Calculated properties

Formula	Symmetry	Method	Result
B6V2Y	P6/mmm	r2SCAN	average Bader volume per Y atom 11.3 Å³; average Bader volume per V atom 9.5 Å³; average Bader volume per B atom 9.0 Å³
AlB2Co5Zr2	P4/mbm	r2SCAN	average Bader volume per Zr atom 12.1 Å³; average Bader volume per Co atom 13.3 Å³; average Bader volume per Al atom 7.4 Å³; average Bader volume per B atom 8.3 Å³
K7CaGd2B15O30	R32	r2SCAN	average Bader volume per K atom 20.9 Å³; average Bader volume per Ca atom 12.4 Å³; average Bader volume per Gd atom 15.0 Å³; average Bader volume per B atom 1.6 Å³; average Bader volume per O atom 17.7 Å³
Sc2Nb3Ge3	Amm2	r2SCAN	average Bader volume per Sc atom 12.0 Å³; average Bader volume per Nb atom 17.5 Å³; average Bader volume per Ge atom 22.4 Å³
AuBrS3	P1	r²SCAN+rVV10	average Bader volume per Au atom 28.5 Å³; average Bader volume per S atom 22.4 Å³; average Bader volume per Br atom 33.5 Å³
CaLaB12	Fm-3m	r2SCAN	average Bader volume per Ca atom 13.2 Å³; average Bader volume per La atom 19.6 Å³; average Bader volume per B atom 9.1 Å³
BaF7VZn	P21/c	r²SCAN+U	average Bader volume per Ba atom 23.4 Å³; average Bader volume per Zn atom 8.6 Å³; average Bader volume per V atom 7.7 Å³; average Bader volume per F atom 13.2 Å³
CaAg2ZrF8	I-4	r2SCAN	average Bader volume per Ag atom 20.6 Å³; average Bader volume per Ca atom 11.9 Å³; average Bader volume per Zr atom 9.4 Å³; average Bader volume per F atom 13.2 Å³
Sc2Ru4Ga3	C2/m	r2SCAN	average Bader volume per Sc atom 9.7 Å³; average Bader volume per Ru atom 18.9 Å³; average Bader volume per Ga atom 13.7 Å³
GaGe4Sr2Zn3	P-4m2	r2SCAN	average Bader volume per Sr atom 19.1 Å³; average Bader volume per Zn atom 16.9 Å³; average Bader volume per Ga atom 18.9 Å³; average Bader volume per Ge atom 24.6 Å³
thulium titanate	Fd-3m	r2SCAN	average Bader volume per Tm atom 12.0 Å³; average Bader volume per Ti atom 6.7 Å³; average Bader volume per O atom 12.5 Å³
Ra(OH)2·H2O	Pmc21	r²SCAN+rVV10	average Bader volume per Ra atom 27.7 Å³; average Bader volume per O atom 17.3 Å³; average Bader volume per H atom 2.1 Å³
TiVMo2	F-43m	r2SCAN	average Bader volume per Ti atom 10.5 Å³; average Bader volume per V atom 12.4 Å³; average Bader volume per Mo atom 19.2 Å³
Ga2GeS	I-42d	r2SCAN	average Bader volume per Ga atom 17.5 Å³; average Bader volume per Ge atom 26.0 Å³; average Bader volume per S atom 27.2 Å³
C12H8F2N2	P21/c	r²SCAN+rVV10	average Bader volume per C atom 10.0 Å³; average Bader volume per H atom 6.2 Å³; average Bader volume per N atom 14.1 Å³; average Bader volume per F atom 15.7 Å³
C15H11MnN12	P-1	r²SCAN+rVV10	average Bader volume per Mn atom 8.8 Å³; average Bader volume per C atom 10.1 Å³; average Bader volume per N atom 14.5 Å³; average Bader volume per H atom 6.2 Å³
Ca2H4Ni	C2/c	r2SCAN	average Bader volume per Ca atom 14.4 Å³; average Bader volume per Ni atom 18.9 Å³; average Bader volume per H atom 10.3 Å³
AlO3Rb3	C2/m	r2SCAN	average Bader volume per Rb atom 24.9 Å³; average Bader volume per Al atom 3.8 Å³; average Bader volume per O atom 19.2 Å³
Cl2F4Rb2Zr	C2/m	r2SCAN	average Bader volume per Rb atom 27.0 Å³; average Bader volume per Zr atom 10.4 Å³; average Bader volume per Cl atom 33.8 Å³; average Bader volume per F atom 17.6 Å³
La6GeSb5	C2/m	r²SCAN+rVV10	average Bader volume per La atom 24.6 Å³; average Bader volume per Ge atom 39.5 Å³; average Bader volume per Sb atom 44.3 Å³
Hf5N5Sc	C2/m	r2SCAN	average Bader volume per Sc atom 8.7 Å³; average Bader volume per Hf atom 13.5 Å³; average Bader volume per N atom 12.3 Å³
ScZr	Cmcm	r2SCAN	average Bader volume per Sc atom 15.3 Å³; average Bader volume per Zr atom 32.4 Å³
Ni5Pt7	C2/m	r2SCAN	average Bader volume per Ni atom 10.2 Å³; average Bader volume per Pt atom 16.1 Å³
Cl6FeMnTl	P312	r²SCAN+U+rVV10	average Bader volume per Tl atom 32.4 Å³; average Bader volume per Mn atom 11.2 Å³; average Bader volume per Fe atom 9.2 Å³; average Bader volume per Cl atom 30.7 Å³